Simulation summary

When CdDyCsSe3 [Cmcm] is calculated with r²SCAN+rVV10, the shear modulus is 18.4 GPa, the Young's modulus is 45.2 GPa, the Poisson ratio is 0.23, the density is 5.77 g/cm³, the hydrostatic bulk modulus is 26.1 GPa and the universal anisotropy index is 0.92. Experiment gives CdDyCsSe3 (Cmcm) a density of 5.755 g/cm³ (orthorhombic, 153 K, X-ray density).